DFT results

Within HSE06, LiNbPtZn [F-43m] is found to have a computed least direct gap of 1.32 eV. orthorhombic GeBrF [#19] was studied in HSE06, where its computed least direct gap equals 3.94 eV. Within r2SCAN+rVV10, orthorhombic RbNbS3 [#36] is found to have a computed least direct gap of 0.45 eV. rhombohedral Li3LuF6 [#146] was studied in HSE06, where its computed least direct gap equals 9.82 eV. Within r2SCAN+rVV10, LaMnSbO [P4/nmm] is found to have a computed least direct gap of 1.00 eV. Within HSE06, Cs2RbAu3As2 [R-3m] is found to have a computed least direct gap of 2.01 eV and a computed band gap with spin-orbit coupling of 1.74 eV. RbPF6 [P63/mmc] was studied in r²SCAN, where its computed least direct gap equals 8.47 eV. Within HSE06, monoclinic Pb8Te7I2 [#12] is found to have a computed least direct gap of 1.40 eV. Within HSE06, rhombohedral Cs2SrTa2O7 [#166] is found to have a computed least direct gap of 5.33 eV. Within r²SCAN, TlCrO3 [Pnma] is found to have a computed least direct gap of 0.35 eV. rhombohedral LiSbTeO6 [#146] was studied in HSE06, where its computed least direct gap equals 3.24 eV. charge-disproportionated calcium ferrate(IV) was studied in PBE0, where its computed least direct gap equals 2.29 eV and its density equals 4.52 g/cm³. Within HSE06+D3, rhombohedral NaCu3Te2 [#166] is found to have a computed least direct gap of 1.33 eV, a density of 6.76 g/cm³ and an energy above competing phases of 23 meV/atom. orthorhombic CuPSe [#36] was studied in HSE06, where its computed least direct gap equals 1.58 eV. tetragonal Ru2Ge3 was studied in HSE06, where its computed least direct gap equals 0.78 eV. When Ru2Ge3 (P-4c2) is measured, the band gap is 0.34 eV (tetragonal high-temperature phase, high-temperature phase, gap derived from resistivity, resistivity vs temperature). orthorhombic Ag2BaSnTe4 [#23] was studied in HSE06, where its computed least direct gap equals 0.23 eV.